CrSbS4 (C2/m), at 600 K
functional: r2SCAN+rVV10
median velocity of phonons carrying heat along the worst-conducting direction: 1.6 km/s
median phonon lifetime (heat-carrying modes, minimum-κ direction): 41 ps

monoclinic SbSe$_2$ (C2/m), calculated at 300 K
functional: r2SCAN+rVV10
median velocity of phonons carrying heat along the worst-conducting direction: 1.0 km/s
median phonon lifetime (heat-carrying modes, minimum-κ direction): 17 ps

monoclinic BaO$_8$P$_2$Pt (C2/m), calculated at 300 K
functional: r²SCAN
median group speed of heat-conducting phonon modes: 2.4 km/s

La2TeS2 (Immm), at 300 K
functional: r2SCAN+rVV10
median velocity of phonons carrying heat along the worst-conducting direction: 1.5 km/s
median phonon lifetime (heat-carrying modes, minimum-κ direction): 7.4 ps

trigonal Ga$_2$Mg$_2$Se$_5$ (P$\bar{3}$m1), calculated at 300 K
functional: r2SCAN+rVV10
median velocity of phonons carrying heat along the worst-conducting direction: 1.3 km/s
median phonon lifetime (heat-carrying modes, minimum-κ direction): 53 ps

α-tantalum hemicarbide, calculated at 300 K
functional: r²SCAN
median velocity of phonons carrying heat along the worst-conducting direction: 1.3 km/s
median phonon lifetime (heat-carrying modes, minimum-κ direction): 120 ps

tetragonal GeMnTe$_4$Tl$_2$ (I$\bar{4}$2m), calculated at 300 K
functional: r2SCAN+rVV10
median velocity of phonons carrying heat along the worst-conducting direction: 0.82 km/s
median phonon lifetime (heat-carrying modes, minimum-κ direction): 11 ps

triclinic La(H$_2$PO$_2$)$_3$ (lanthanum hypophosphite) (P$\bar{1}$), calculated at 300 K
functional: r²SCAN
median group speed of heat-conducting phonon modes: 2.2 km/s